With DFT-LDA, we obtain for cubic intermetallic LiScAgAl (No. 216) a min. optical phonon freq. at Γ (imag. as negative) of 190.2 cm^-1.